YCo2NiGa4 [R-3m]
functional: MACE-MPA-0 (machine-learned potential)
cell volume (hexagonal axes): 365.5 Å³
number of formula units Z: 3

Ga2PtBa [R-3m, no. 166]
functional: SevenNet-l3i5 (machine-learned potential)
cell volume (hexagonal axes): 295.2 Å³
number of formula units Z: 3
volume per atom: 24.60 Å³

Pd7Ca [Fm-3m, no. 225]
functional: r²SCAN
cell volume: 505.0 Å³
number of formula units Z: 4

Mo3Nb2Hf [P4/mmm, no. 123]
functional: PET-OMAD-S (machine-learned potential)
cell volume (Z = 1): 100.6 Å³

ordered Ba0.75Sr0.25O [Pm-3m, no. 221]
functional: DFT-LDA
cell volume: 157.3 Å³
number of atoms in the cell: 8

Bi3PbSc4 [Pm-3m, no. 221]
functional: r2SCAN+rVV10
cell volume: 213.2 Å³
number of atoms in the cell: 8

GeSiS [P4/mmm]
functional: r2SCAN+rVV10
cell volume (Z = 4): 314.2 Å³

WGdSrKO6 [F-43m, no. 216]
functional: r²SCAN
cell volume (Z = 4): 580.8 Å³

Al3PAs2 [P3m1, no. 156]
functional: SevenNet-l3i5 (machine-learned potential)
cell volume: 270.3 Å³
number of formula units Z: 2

OsV7 [I4/mmm, no. 139]
functional: r²SCAN
cell volume (Z = 2): 211.8 Å³
volume per atom: 13.24 Å³

Ba2SnPbO6 [P4/mmm]
functional: MACE-MPA-0 (machine-learned potential)
cell volume: 155.9 Å³
number of formula units Z: 1

Sr2FeO3F [P4/nmm]
functional: PBE+U
cell volume: 202.7 Å³
number of atoms in the cell: 14
volume per atom: 14.48 Å³

TiZrBa2O6 [Pmm2, no. 25]
functional: GGA-PBE
cell volume: 142.7 Å³
number of formula units Z: 1

Ti4Ni2O [Fd-3m]
functional: r²SCAN
cell volume: 1437 Å³
number of formula units Z: 16

AlLaGeN2O2 [P3m1, no. 156]
functional: MACE-MPA-0 (machine-learned potential)
cell volume (Z = 1): 104.3 Å³

CuZrO3 [P-1]
functional: r²SCAN
cell volume (10 atoms): 131.5 Å³